{"compound": "AlP", "space_group": "P42/mnm", "system": "uniaxial [001] strain of -3%", "method": "r2SCAN", "remark": "without LO-TO splitting", "highest phonon wavenumber at q = 0 (without LO–TO splitting) [1/cm]": 479}
{"compound": "ordered Mg0.2Cd0.4Hg0.4Te", "space_group": "R3m", "system": "biaxial ε_∥ = -1%, (0001) plane", "method": "r2SCAN", "remark": "without LO-TO splitting", "highest phonon wavenumber at q = 0 (without LO–TO splitting) [1/cm]": 261}